DFT results

Task: estimate the DFT (r2SCAN) result for triclinic Zn7Au4Ag in P-1.
Answer: states at the Fermi level 0.22 per eV per atom

Task: estimate the DFT (r2SCAN) result for YScCuAg in P4mm.
Answer: states at the Fermi level 0.61 per eV per atom

Task: estimate the DFT (r2SCAN) result for rhombohedral Ga4Pd2NiY in R-3m.
Answer: states at the Fermi level 0.39 per eV per atom

Q: What does DFT (r2SCAN) give for hexagonal Sn2Zn3CuPt in P6_3/mmc?
A: The states at the Fermi level is 0.25 per eV per atom.

Task: estimate the DFT (r2SCAN) result for tetragonal Ga2Rh2Sr in P4/nmm.
Answer: states at the Fermi level 0.38 per eV per atom

Task: estimate the DFT (r2SCAN) result for tetragonal Ag2Yb in I4/mmm.
Answer: states at the Fermi level 1.09 per eV per atom

Q: What does DFT (r2SCAN) give for orthorhombic SnNi2La in Pmma?
A: The states at the Fermi level is 0.77 per eV per atom.

Task: estimate the DFT (r2SCAN) result for AgAu6Zn3 in P21/m.
Answer: states at the Fermi level 0.27 per eV per atom

Q: What does r2SCAN+rVV10 give for monoclinic HfAg2Na2Te4 in C2/m?
A: The states at the Fermi level is 0.033 per eV per atom.

Task: estimate the DFT (r2SCAN) result for tetragonal In4La5Ca in P4/mmm.
Answer: states at the Fermi level 0.78 per eV per atom

Q: What does DFT (r2SCAN) give for tetragonal MoGeSi in P4/nmm?
A: The states at the Fermi level is 0.12 per eV per atom.

Q: What does DFT (r2SCAN) give for rhombohedral ReEu6O12 in R-3?
A: The states at the Fermi level is 0.63 per eV per atom.